{"compound": "NaMg3Si4O11F", "space_group": "C2, No. 5", "method": "DFT (r2SCAN)", "electrons per atom (filled shells, Si 3p)": 0.9, "band centre from the valence band top (filled shells, Si 3p) [eV]": -4.72, "electrons per atom (filled shells, O 2p)": 5.3, "band centre from the valence band top (filled shells, O 2p) [eV]": -2.88, "electrons per atom (filled shells, F 2p)": 5.8, "band centre from the valence band top (filled shells, F 2p) [eV]": -3.62}
{"compound": "GdRu2P2", "space_group": "I4/mmm, No. 139", "method": "DFT (r2SCAN)", "electrons per atom (filled shells, P 3p)": 3.3, "band centre from the Fermi level (filled shells, P 3p) [eV]": -5.48}
{"compound": "V2Se3", "space_group": "C2/c, No. 15", "method": "DFT (r2SCAN)", "electrons per atom (filled shells, V 3d)": 3.7, "band centre from the Fermi level (filled shells, V 3d) [eV]": -2.00, "electrons per atom (filled shells, Se 4p)": 4.6, "band centre from the Fermi level (filled shells, Se 4p) [eV]": -3.43}
{"compound": "ScZr5Ru4", "space_group": "P4/mmm", "method": "DFT (r2SCAN)", "electrons per atom (filled shells, Sc 3d)": 1.8, "band centre from the Fermi level (filled shells, Sc 3d) [eV]": -1.24, "electrons per atom (filled shells, Zr 4d)": 2.9, "band centre from the Fermi level (filled shells, Zr 4d) [eV]": -2.61, "electrons per atom (filled shells, Ru 4d)": 7.4, "band centre from the Fermi level (filled shells, Ru 4d) [eV]": -2.80}